Computed values

Q: What does DFT-r2SCAN give for a (001)-oriented surface of T2-phase Ta5GeB2 (terminated by 2 Ta over TaB2)?
A: The work function φ is 4.41 eV.

Task: estimate the vdW-DF2 result for a (100)-oriented surface of La2Rh2Pd [Immm] (film 9.1 angstroms in thickness).
Answer: work function φ 3.47 eV

Task: estimate the DFT-r2SCAN result for the (011) surface of BaCu3Se3 [Immm].
Answer: work function φ 4.78 eV

Q: What does DFT-PBEsol give for the (10-11) surface of V7Fe6 [R-3m] (11.9 Å film) (remark: doubtful)?
A: The work function φ is 4.30 eV.

Task: estimate the DFT-r2SCAN result for the (110) surface of Ni3VTe2Se2 [Cmm2] (ending in Te over Se).
Answer: work function φ 5.08 eV

Q: What does DFT-r2SCAN give for a (301)-oriented surface of Zr4Ga5 [I4/mmm]?
A: The work function φ is 4.26 eV.

Task: estimate the r2SCAN+D3(BJ)-ATM result for a (10-10)-oriented surface of LiSnS2 [R-3m] (film 5.4 angstroms in thickness) (remark: doubtful).
Answer: work function φ 4.87 eV

Q: What does DFT-r2SCAN give for a (111)-oriented surface of Fe6Al2C [Fm-3m]?
A: The work function φ is 4.68 eV.

Task: estimate the HSE12s result for a (010)-oriented surface of YC [C2/m] (film 3.5 angstroms in thickness).
Answer: work function φ 2.63 eV

Q: What does DFT-r2SCAN give for the (001) surface of TiAu [P4/mmm] (ending in half a plane of Au over Ti)?
A: The work function φ is 4.32 eV.

Task: estimate the DFT-r2SCAN result for a (001)-oriented surface of Fe5Co3Ni2 [P2/m].
Answer: work function φ 4.78 eV

Q: What does DFT-r2SCAN give for a (100)-oriented surface of Cu2HfIn [Fm-3m] (terminated by HfIn over 2 Cu)?
A: The work function φ is 4.05 eV.